{"compound": "HfTa2C3", "space_group": "Immm", "method": "r2SCAN", "volume of the unit cell (12 atoms) [Å³]": 138.0}
{"compound": "B4NP2As", "space_group": "Amm2", "method": "r2SCAN", "conventional cell volume [Å³]": 172.0, "number of atoms in the cell": 16}